{"formula": "RbUCl6", "sg": "R-3", "xc": "r2SCAN+rVV10", "unit cell volume (hexagonal axes) [Å³]": 699.6, "number of atoms in the cell": 24}
{"formula": "VFe", "sg": "Cmmm", "xc": "DFT-PBEsol", "unit cell volume (4 atoms) [Å³]": 46.45}
{"formula": "Ni5SiSe2", "sg": "I4/mmm", "xc": "r2SCAN+rVV10", "unit cell volume [Å³]": 222.6, "number of formula units Z": 2}
{"formula": "CdSnO2", "sg": "P4mm", "xc": "PBE+D3(BJ)", "unit cell volume (4 atoms) [Å³]": 68.15}